Calculated properties

At the r²SCAN level, AlPaBr₄Cl₃F in P1, triclinic shows a cell volume V (10 atoms) of 337.2 Å³ and a volume per atom of 33.72 Å³.
According to GFN1-xTB (tight binding), Ge₃Si₅ in Amm2, orthorhombic has a cell volume of 365.0 Å³ and a number of formula units Z of 2.
At the PBEsol level, Ge2Sn3Si3 in R3m shows a volume of the conventional unit cell (hexagonal axes) of 622.3 Å³ and a number of atoms in the cell of 24.
At the PET-OMat-S (machine-learned potential) level, MnFe₂Pt₃Ni₆ in Pmm2, orthorhombic shows a cell volume (12 atoms) of 149.7 Å³.
At the LDA level, AgCdAlSe₃ in Cm, monoclinic shows a unit cell volume of 298.4 Å³ and a number of atoms in the cell of 12.
At the PBEsol level, AlSb shows a volume of the conventional unit cell (8 atoms) of 233.7 Å³.
According to PBEsol, ordered CaCd₀.₅Zn₀.₅Se₂ in R3m, rhombohedral has a unit-cell volume (hexagonal axes, 24 atoms) of 708.3 Å³.
According to r²SCAN, CoZnSn in Ama2, orthorhombic has a volume of the unit cell (Z = 4) of 201.2 Å³.
At the PET-OMat-S (machine-learned potential) level, Ta4MoWCo10 in Fmmm shows a unit cell volume (64 atoms) of 823.2 Å³ and a volume per atom of 12.86 Å³.
At the AM05 level, BaTiS3 in P4mm shows a unit cell volume of 110.1 Å³, a number of atoms in the cell of 5 and a volume per atom of 22.02 Å³.
At the PBEsol level, PdNi2 in C2/m shows a cell volume V of 143.0 Å³, a number of formula units Z of 4 and a volume per atom of 11.91 Å³.
According to rev-vdW-DF2, 9R Cu has a cell volume V (hexagonal axes, 9 atoms) of 107.3 Å³ and a volume per atom of 11.93 Å³.
At the r2SCAN+rVV10 level, La2IrI2 in R-3m shows a volume of the unit cell (hexagonal axes, 15 atoms) of 517.2 Å³.
According to HSE06, AgNi₃Cu₂ in P3̄m1, trigonal (remark: doubtful) has a volume of the unit cell of 154.1 Å³ and a number of formula units Z of 2.
According to r²SCAN, Sc₃Cu₉Ga₂ in Immm, orthorhombic has a unit-cell volume of 407.1 Å³ and a number of formula units Z of 2.
According to r²SCAN, CoSb₂ in Pnnm, orthorhombic has a unit cell volume (6 atoms) of 120.7 Å³.